Calculated properties

| Formula | Space group | Theory | Result |
|---|---|---|---|
| orthorhombic U$_{4}$P$_{3}$Se | Pmmm, No. 47 | r2SCAN | E_above_hull 16 meV/atom; cohesion energy 5.70 eV atom⁻¹; density of states at the Fermi level 0.52 per eV per atom; Sommerfeld parameter γ from the bare DOS at E$_{F}$ 9.92 mJ/(mol K²); mass density 9.90 g cm⁻³; spin-orbit-corrected formation energy per atom -1.386 eV atom⁻¹ |
| La2Mg4FeCu | Amm2 | r2SCAN | E_above_hull 108 meV/atom; cohesion energy 2.94 eV atom⁻¹; density of states at the Fermi level 0.57 per eV per atom; Sommerfeld parameter γ from the bare DOS at E$_{F}$ 10.64 mJ/(mol K²); mass density 4.36 g cm⁻³ |
| tetragonal FeCoRh$_{4}$ | P4/mmm, No. 123 | r2SCAN | E_above_hull 74 meV/atom; cohesion energy 5.21 eV atom⁻¹; density of states at the Fermi level 1.13 per eV per atom; Sommerfeld parameter γ from the bare DOS at E$_{F}$ 15.96 mJ/(mol K²); mass density 11.08 g cm⁻³ |
| rhombohedral Rb$_{3}$U$_{3}$VS$_{8}$ | R$\bar{3}$m, No. 166 | r2SCAN+rVV10 | E_above_hull 24 meV/atom; cohesion energy 5.02 eV atom⁻¹; density of states at the Fermi level 0.24 per eV per atom; Sommerfeld parameter γ from the bare DOS at E$_{F}$ 8.4 mJ/(mol K²); mass density 5.04 g cm⁻³; spin-orbit-corrected formation energy per atom -1.681 eV atom⁻¹ |
| cubic Cu$_{7}$Sn | Fm$\bar{3}$m, No. 225 | r2SCAN | E_above_hull 59 meV/atom; cohesion energy 3.76 eV atom⁻¹; density of states at the Fermi level 0.24 per eV per atom; Sommerfeld parameter γ from the bare DOS at E$_{F}$ 4.48 mJ/(mol K²); mass density 9.16 g cm⁻³; spin-orbit-corrected formation energy per atom 0.059 eV atom⁻¹ |
| hexagonal Co$_{7}$Rh | P$\bar{6}$m2, No. 187 | r2SCAN | E_above_hull 39 meV/atom; cohesion energy 4.78 eV atom⁻¹; density of states at the Fermi level 0.75 per eV per atom; Sommerfeld parameter γ from the bare DOS at E$_{F}$ 14.08 mJ/(mol K²); mass density 9.59 g cm⁻³ |
| Sr2Pd2Si | C2/c | r2SCAN | E_above_hull 51 meV/atom; cohesion energy 3.99 eV atom⁻¹; density of states at the Fermi level 0.54 per eV per atom; Sommerfeld parameter γ from the bare DOS at E$_{F}$ 6.40 mJ/(mol K²); mass density 5.88 g cm⁻³ |
| TiTa2Mo | Immm | r2SCAN | E_above_hull 52 meV/atom; cohesion energy 6.62 eV atom⁻¹; density of states at the Fermi level 1.01 per eV per atom; Sommerfeld parameter γ from the bare DOS at E$_{F}$ 9.52 mJ/(mol K²); mass density 12.26 g cm⁻³; spin-orbit-corrected formation energy per atom -0.070 eV atom⁻¹ |
| orthorhombic SrZn$_{2}$F$_{7}$ | Cmmm, No. 65 | r2SCAN | E_above_hull 82 meV/atom; cohesion energy 3.84 eV atom⁻¹; density of states at the Fermi level 0.37 per eV per atom; Sommerfeld parameter γ from the bare DOS at E$_{F}$ 8.8 mJ/(mol K²); mass density 4.75 g cm⁻³ |
| orthorhombic Ta$_{6}$Ru$_{5}$Pt | Immm, No. 71 | r2SCAN | E_above_hull 92 meV/atom; cohesion energy 7.46 eV atom⁻¹; density of states at the Fermi level 0.82 per eV per atom; Sommerfeld parameter γ from the bare DOS at E$_{F}$ 23.0 mJ/(mol K²); mass density 15.61 g cm⁻³; spin-orbit-corrected formation energy per atom -0.388 eV atom⁻¹ |
| tetragonal Nb$_{4}$MoSb$_{4}$ | I4/m, No. 87 | r2SCAN | E_above_hull 11 meV/atom; cohesion energy 4.92 eV atom⁻¹; density of states at the Fermi level 0.43 per eV per atom; Sommerfeld parameter γ from the bare DOS at E$_{F}$ 9.09 mJ/(mol K²); mass density 8.29 g cm⁻³; spin-orbit-corrected formation energy per atom -0.305 eV atom⁻¹ |
| tetragonal Ca$_{2}$Rh$_{3}$IrSb$_{4}$ | P$\bar{4}$m2, No. 115 | r2SCAN | E_above_hull 66 meV/atom; cohesion energy 4.46 eV atom⁻¹; density of states at the Fermi level 0.54 per eV per atom; Sommerfeld parameter γ from the bare DOS at E$_{F}$ 12.7 mJ/(mol K²); mass density 8.37 g cm⁻³; spin-orbit-corrected formation energy per atom -0.673 eV atom⁻¹ |